Calculated properties

DFT (r2SCAN) run on orthorhombic Rh2ZrSi in Cmcm finished: elastic stiffness C11 = 248 GPa, elastic stiffness C12 = 183 GPa, elastic stiffness C13 = 195 GPa, elastic stiffness C22 = 324 GPa, elastic stiffness C23 = 99.8 GPa, elastic stiffness C33 = 372 GPa
DFT (r2SCAN) run on orthorhombic NH4LiBeF4 in Pna2_1 finished: elastic stiffness C11 = 54.4 GPa, elastic stiffness C12 = 23.4 GPa, elastic stiffness C13 = 32.0 GPa, elastic stiffness C22 = 49.6 GPa, elastic stiffness C23 = 29.1 GPa, elastic stiffness C33 = 55.7 GPa
r²SCAN+rVV10 run on monoclinic Cu2Te in C2/m finished: elastic stiffness C46 = -5.2 GPa
r²SCAN+rVV10 run on monoclinic InAl2Sb3 in Cc finished: elastic stiffness C44 = 25.5 GPa, elastic stiffness C55 = 25.2 GPa, elastic stiffness C66 = 31.2 GPa, elastic stiffness C15 = 8.2 GPa, elastic stiffness C25 = -8.2 GPa, elastic stiffness C35 = 0.0 GPa